crystal, space group, functional, remark, result
Ag2 S3 Sb2 Te3, "Cm, No. 8", MACE-MPA-0 (machine-learned potential), doubtful: it relaxed to a cell whose proportions differ from the given one's by over 8%, unit cell volume 624.2 Å³; number of formula units Z 2; volume per atom 31.21 Å³
Al2 As1 Ga2 Sb3, "Cm, No. 8", DFT (PBEsol), -, unit cell volume 436.0 Å³; number of formula units Z 2; volume per atom 27.25 Å³
Si1 Yb1 Zn1, "P6₃/mmc, No. 194", r2SCAN meta-GGA, -, unit cell volume 116.6 Å³; number of atoms in the cell 6
Co1 Ge1 Mn1 O4, "C2/m, No. 12", PBE+U, -, unit cell volume (56 atoms) 633.4 Å³
Y2WN4, I4/mmm, r2SCAN meta-GGA, -, unit cell volume (14 atoms) 183.0 Å³
Cd1 Pd2 Sc1, "Fm3̄m, No. 225", SevenNet-l3i5 (machine-learned potential), -, unit cell volume 284.8 Å³; number of atoms in the cell 16
Ba3 In1 Ir1, "Pnma, No. 62", r2SCAN meta-GGA, -, unit cell volume (Z = 4) 852.6 Å³; volume per atom 42.63 Å³
Mo1 O10 P2 W1, "P4mm, No. 99", PET-OMat-S (machine-learned potential), -, unit cell volume 169.2 Å³; number of formula units Z 1; volume per atom 12.09 Å³